[HSE06+D3(BJ)] Cu1 O4 S1 (space group P21/m) (remark: not the ground state): net magnetic moment = 0.2 μB per atom
[HSE06] Mg1 O2 V1 (space group C2/m), +1% strain applied along the [100] axis: net magnetic moment = 0.0 μB per atom
[r2SCAN] Sr2MnZrS5 (space group Cmc21): net magnetic moment = 0.0 μB per atom
[HSE06] Ag1 Ga1 Mg1 Te3 (space group Cc): net magnetic moment = 0.0 μB per atom
[r2SCAN] Mn3Fe3Ga2 (space group Pmmm): net magnetic moment = 0.0 μB per atom
[r2SCAN] N1 Sc1 Ti1 (space group Pnma): net magnetic moment = 0.0 μB per atom
[PBEsol+SOC] Sc2MnFeAu8 (space group I4/mmm): net magnetic moment = 0.6 μB per atom
[r2SCAN] Al2 Pd5 Yb1 (space group I4/mmm): net magnetic moment = 0.0 μB per atom